crystal; space group; method; remark; result
Hg₂STe; R3m; r²SCAN; -; "conventional cell volume (hexagonal axes) 369.0 Å³; number of formula units Z 3; volume per atom 30.75 Å³"
Cs₂PuCl₄; I4/mmm; r2SCAN+rVV10; -; conventional cell volume (Z = 2) 524.2 Å³
HfTa₂; P6/mmm; r2SCAN+SOC; -; "conventional cell volume (3 atoms) 59.16 Å³; volume per atom 19.72 Å³"
scheelite-type ZrSiO₄; -; r²SCAN; -; conventional cell volume (Z = 4) 236.6 Å³
HfZrCl₈; P2; PET-OMat-S+D3(BJ) (machine-learned potential); -; "conventional cell volume 275.4 Å³; number of formula units Z 1"
BaSrNb2O6; P4/mmm; r²SCAN; -; "conventional cell volume (10 atoms) 134.6 Å³; volume per atom 13.46 Å³"
CeAuGe; P6₃mc; r²SCAN; -; "conventional cell volume 139.2 Å³; number of formula units Z 2"
CdHgS2; P3m1; Stillinger-Weber (force field); -; "conventional cell volume 299.8 Å³; number of formula units Z 3; volume per atom 24.98 Å³"
HfSe2S; P21/m; HSE06+D3; -; conventional cell volume (8 atoms) 168.7 Å³
Pd₂Se₃; R-3c; PET-OMat-S (machine-learned potential); -; conventional cell volume (hexagonal axes, 30 atoms) 621.7 Å³
IrPdSi₂; P2₁/m; PET-OMat-S (machine-learned potential); -; "conventional cell volume 119.0 Å³; number of atoms in the cell 8"
Ge₂SiN₄; P2₁/m; r²SCAN; -; "conventional cell volume 163.2 Å³; number of formula units Z 2"
Pb₄CdS₃Se₂; R3m; MACE-MPA-0 (machine-learned potential); -; "conventional cell volume (hexagonal axes) 809.6 Å³; number of atoms in the cell 30"
Hf₂CdN; P6₃/mmc; r²SCAN; -; "conventional cell volume 134.1 Å³; number of atoms in the cell 8; volume per atom 16.76 Å³"
LaAlSi₂; P-3m1; PET-MAD-S 1.6 (machine-learned potential); -; conventional cell volume (8 atoms) 174.4 Å³
SrPbTe2; R-3m; SevenNet-0 (machine-learned potential); -; conventional cell volume (hexagonal axes, Z = 3) 443.1 Å³
F; P6₃/m; r2SCAN+D3(BJ); doubtful: two programs disagree under rVV10; "conventional cell volume 194.0 Å³; number of atoms in the cell 12"
Y₃ZnGa₂; P4/mmm; PET-MAD-S 1.6 (machine-learned potential); -; "conventional cell volume (6 atoms) 136.0 Å³; volume per atom 22.67 Å³"
Mn3V9Si4; Pm-3m; r²SCAN; doubtful; "conventional cell volume 200.3 Å³; number of formula units Z 1"
Ti₄W₄Co₄NiPt₃; Immm; GGA-PBEsol; -; "conventional cell volume 432.2 Å³; number of formula units Z 2"
EuNi₅In; R-3m; r²SCAN; -; conventional cell volume (hexagonal axes, Z = 6) 607.7 Å³
Zn₂GeSiN₄; Pc; PET-MAD-S 1.6+D3(BJ) (machine-learned potential); -; "conventional cell volume 171.0 Å³; number of formula units Z 2"
Sn₃Si₃CGe₅; P3m1; optB88-vdW; -; "conventional cell volume 285.8 Å³; number of formula units Z 1"
Zr₂CN; P4/mmm; PET-OMat-S (machine-learned potential); -; "conventional cell volume 50.33 Å³; number of formula units Z 1"